Simulation summary

Within GFN1-xTB (tight binding), tetragonal gallium aluminum phosphide (Ga₂AlP₃) (space group I-4m2, No. 119) is found to have a conventional cell volume of 265.3 Å³ and a number of formula units Z of 2.
monoclinic KBSe₃ (space group Cc, No. 9) was studied in DFT-PBEsol, where its conventional cell volume (Z = 4) equals 501.2 Å³.
Within SCAN+rVV10, cubic ordered Mg₀.₇₅Zn₀.₂₅O (space group Pm-3m, No. 221) is found to have a conventional cell volume of 74.13 Å³ and a number of atoms in the cell of 8.
Within DFT-PBEsol, trigonal Ti₃NbZn₈ intermetallic (space group P3m1, No. 156) is found to have a conventional cell volume (12 atoms) of 173.7 Å³.
tetragonal In₂Al₂AsBi₃ (space group P-4m2, No. 115) was studied in TPSS, where its conventional cell volume equals 264.8 Å³ and its number of atoms in the cell equals 8.
orthorhombic silver selenide (Ag₂Se) (space group P2₁2₁2₁, No. 19) was studied in SCAN+rVV10, where its conventional cell volume (12 atoms) equals 234.1 Å³.
monoclinic NbHfSi₂O₈ (space group P2, No. 3) was studied in DFT-PBE, where its conventional cell volume equals 133.0 Å³ and its number of atoms in the cell equals 12.
Within DFT (r2SCAN), tetragonal ordered Mg₀.₅Hg₀.₅Se (space group I-42d, No. 122) is found to have a conventional cell volume of 443.8 Å³ and a number of atoms in the cell of 16.